Simulation summary

Q: What does r2SCAN+D3(BJ) give for PdPt$_5$Te$_9$S$_3$ (space group #8)?
A: The cell volume V (Z = 2) is 872.9 Å³ and the volume per atom is 24.25 Å³.

Task: estimate the r2SCAN result for InHgNb$_4$Ti$_2$ (space group #47).
Answer: cell volume V (Z = 1) 146.1 Å³